DFT results

Y3Ni2Ga7 (space group Cmmm) by r2SCAN -> minimum Ni–Ga interatomic distance 2.35 Å, minimum Y–Ga interatomic distance 2.93 Å
O5 Pa1 Pb1 Rb1 (space group C2/c) by r2SCAN -> minimum Pb–O interatomic distance 2.07 Å, minimum Pa–O interatomic distance 2.13 Å, minimum Rb–O interatomic distance 2.87 Å
Cl6 Cs1 Rb2 V1 (space group P2_1/m) by r2SCAN+U+rVV10 -> minimum V–Cl interatomic distance 2.38 Å, minimum Rb–Cl interatomic distance 3.20 Å, minimum Cs–Cl interatomic distance 3.31 Å
Ir3 Ni4 (space group I4/mmm) by r2SCAN -> distance between nearest nickel atoms 2.49 Å, minimum Ni–Ir interatomic distance 2.58 Å
Li3 Sb1 Se3 (space group R3c) by r2SCAN -> minimum Li–Se interatomic distance 2.54 Å, minimum Sb–Se interatomic distance 2.59 Å
Zr3Fe2Co (space group Cmmm) by r2SCAN -> minimum Zr–Fe interatomic distance 2.76 Å, minimum Zr–Co interatomic distance 2.77 Å
Al1 Ga1 V4 (space group P4/mmm) by r2SCAN -> distance between nearest vanadium atoms 2.54 Å, minimum V–Ga interatomic distance 2.68 Å, minimum V–Al interatomic distance 2.71 Å
Al1 F6 Fr1 Mn1 (space group Imma) by r2SCAN+U -> minimum Al–F interatomic distance 1.80 Å, minimum Mn–F interatomic distance 2.08 Å, minimum Fr–F interatomic distance 3.08 Å
Cr2 Mg1 O6 (space group C2/m) by r2SCAN+U -> minimum Cr–O interatomic distance 1.60 Å, minimum Mg–O interatomic distance 2.07 Å
Hf2MoO6 (space group P-1) by r2SCAN+U -> minimum Mo–O interatomic distance 2.01 Å, minimum Hf–O interatomic distance 2.07 Å
Al4 In1 Rh5 (space group P4/mmm) by r2SCAN -> minimum Rh–Al interatomic distance 2.54 Å, minimum Rh–In interatomic distance 2.83 Å
BaMg12 (space group I4/mmm) by r2SCAN -> distance between nearest magnesium atoms 2.97 Å, minimum Ba–Mg interatomic distance 3.77 Å
Pd1 Pt6 U1 (space group P4/mmm) by r2SCAN -> distance between nearest platinum atoms 2.83 Å, minimum Pd–Pt interatomic distance 2.84 Å, minimum U–Pt interatomic distance 2.84 Å
Sr8P2N3 (space group C2/m) by r2SCAN+rVV10 -> minimum Sr–N interatomic distance 2.56 Å, minimum Sr–P interatomic distance 3.04 Å
Ag1 Al2 I1 Te3 (space group Cm) by r2SCAN+rVV10 -> minimum Al–I interatomic distance 2.55 Å, minimum Al–Te interatomic distance 2.60 Å, minimum Ag–Te interatomic distance 2.72 Å
Al3 Rh2 V1 (space group P4/mmm) by r2SCAN -> minimum Rh–Al interatomic distance 2.57 Å, minimum V–Al interatomic distance 2.68 Å
C4 Sb1 Zr6 (space group Cmcm) by r2SCAN -> minimum Zr–C interatomic distance 2.24 Å, minimum Zr–Sb interatomic distance 2.83 Å
C10H10CuN4O6 (space group P2_1/c) by r2SCAN+rVV10 -> minimum O–H interatomic distance 0.97 Å, minimum C–H interatomic distance 1.08 Å, minimum C–O interatomic distance 1.24 Å, distance between nearest nitrogen atoms 1.32 Å, minimum C–N interatomic distance 1.33 Å, minimum Cu–N interatomic distance 1.95 Å
Ca(OH)2-II by r2SCAN -> minimum O–H interatomic distance 0.97 Å, minimum Ca–O interatomic distance 2.35 Å
Al1 B4 Lu1 (space group Cmmm) by r2SCAN -> distance between nearest boron atoms 1.71 Å, minimum Al–B interatomic distance 2.27 Å, minimum Lu–B interatomic distance 2.59 Å
Al5 Co1 Ni4 (space group P4/mmm) by r2SCAN -> minimum Co–Al interatomic distance 2.45 Å, minimum Ni–Al interatomic distance 2.47 Å
Ag2 Br8 Ir1 Sr1 (space group P2/m) by r2SCAN+rVV10 -> minimum Ir–Br interatomic distance 2.46 Å, minimum Ag–Br interatomic distance 2.75 Å, minimum Sr–Br interatomic distance 3.03 Å
Ag3 Br6 Cl2 Pd1 (space group C2/m) by r2SCAN+rVV10 -> minimum Ag–Cl interatomic distance 2.44 Å, minimum Pd–Br interatomic distance 2.48 Å, minimum Ag–Br interatomic distance 2.74 Å
Cs2AuBrF8 (space group Immm) by r2SCAN -> minimum Br–F interatomic distance 1.91 Å, minimum Au–F interatomic distance 1.93 Å, minimum Cs–F interatomic distance 2.96 Å
Ag1 F6 Ni2 (space group P-1) by r2SCAN+U -> minimum Ni–F interatomic distance 1.95 Å, minimum Ag–F interatomic distance 2.11 Å
Au1 S5 Sr2 U1 (space group Cmc2_1) by r2SCAN -> minimum Au–S interatomic distance 2.39 Å, minimum U–S interatomic distance 2.61 Å, minimum Sr–S interatomic distance 2.95 Å
Cl6 Eu1 K2 Na1 (space group R-3m) by r2SCAN+rVV10 -> minimum Eu–Cl interatomic distance 2.65 Å, minimum Na–Cl interatomic distance 2.66 Å, minimum K–Cl interatomic distance 3.39 Å
Au4 Ba2 Ge1 Sn3 (space group P-4m2) by r2SCAN -> minimum Au–Ge interatomic distance 2.76 Å, minimum Au–Sn interatomic distance 2.76 Å, minimum Ba–Au interatomic distance 3.66 Å
Ba6 Br3 P1 Te2 (space group C2/m) by r2SCAN+rVV10 -> minimum Ba–P interatomic distance 3.17 Å, minimum Ba–Br interatomic distance 3.35 Å, minimum Ba–Te interatomic distance 3.40 Å
As1 Ba1 Ga2 (space group Cm) by r2SCAN+rVV10 -> minimum Ga–As interatomic distance 2.51 Å, distance between nearest gallium atoms 2.52 Å, minimum Ba–Ga interatomic distance 3.12 Å
Ba2ZnAsN (space group P21/m) by r2SCAN+rVV10 -> minimum Zn–N interatomic distance 1.91 Å, minimum Zn–As interatomic distance 2.49 Å, minimum Ba–N interatomic distance 2.62 Å
Ag1 Cu5 Pd2 (space group I4/mmm) by r2SCAN -> minimum Cu–Ag interatomic distance 2.62 Å, distance between nearest copper atoms 2.62 Å, minimum Pd–Cu interatomic distance 2.62 Å